Simulation summary

Formula, Space group, Method, Shear modulus [GPa], Elastic modulus [GPa], Negative ratio of transverse to axial strain, ρ_calc [g/cc], Bulk modulus (K) [GPa], Universal elastic anisotropy index
YAuGa₂, #63, r2SCAN, 46.8, 121, 0.30, 9.26, 99.5, 0.61